Calculated properties

At the r²SCAN+rVV10 level, Cu2ZnIn2S5 [#8] shows a unit cell volume (20 atoms) of 412.4 Å³.
According to LDA, SbPO4 [#63] has a unit-cell volume of 308.6 Å³ and a number of atoms in the cell of 24.
At the HSE06+D3 level, CaUO2(SeO3)2 [#2] shows a unit cell volume (Z = 2) of 356.6 Å³ and a volume per atom of 14.86 Å³.
At the r2SCAN level, Y2Ge [#46] shows a unit cell volume (Z = 52) of 4070 Å³ and a volume per atom of 26.09 Å³.
At the PBEsol level, Ta2VSi2C5 [P3m1] shows a volume of the conventional unit cell of 118.4 Å³ and a number of formula units Z of 1.
According to r²SCAN+rVV10, Ag(C6H6N4)(PF6) [#2] has a unit cell volume of 252.7 Å³ and a number of atoms in the cell of 24.
According to BEEF-vdW, CdHg3STe3 [#38] has a volume of the conventional unit cell of 563.9 Å³, a number of formula units Z of 2 and a volume per atom of 35.24 Å³.
According to SevenNet-0 (machine-learned potential), TmZn2 [#74] has a conventional cell volume (12 atoms) of 234.4 Å³ and a volume per atom of 19.53 Å³.
According to PBEsol, AsVO4 [I41/amd] has a unit-cell volume (24 atoms) of 284.6 Å³.
At the MACE-MPA-0 (machine-learned potential) level, KBiTi2O6 [Amm2] shows a unit cell volume (20 atoms) of 254.3 Å³.
At the HISS level, Ni3Si [#225] shows a volume of the unit cell (Z = 4) of 164.6 Å³.
At the rev-vdW-DF2 level, SmHI2 [P63/mmc] shows a cell volume V (Z = 2) of 219.0 Å³.
According to PBEsol, CrPdNi4 [#216] (remark: not the ground state) has a volume of the unit cell (24 atoms) of 277.1 Å³.
According to HSE06, Pb4CdTe5 [C2/m] has a cell volume V (Z = 2) of 663.8 Å³.
At the revPBE level, δ-TiN shows a cell volume V of 77.77 Å³, a number of atoms in the cell of 8 and a volume per atom of 9.721 Å³.
According to r²SCAN+rVV10, Ba2P7I [#11] has a cell volume of 530.8 Å³ and a number of formula units Z of 2.